NbTaO2Cl4 [P-1] / derived from perturbation theory for the dielectric response (r²SCAN) / highest principal index of refraction: 2.43 / maximum principal value of the niobium Born effective charge tensor: 9.61 e
ZrOF2·6H2O [P2/m] / derived from perturbation theory for the dielectric response (r²SCAN) / highest principal index of refraction: 1.65 / maximum principal value of the zirconium Born effective charge tensor: 7.89 e
Ca2TlSbTe4 [Cmmm] / derived from perturbation theory for the dielectric response (r²SCAN) / highest principal index of refraction: 4.29 / average Born effective charge of Tl: 3.19 e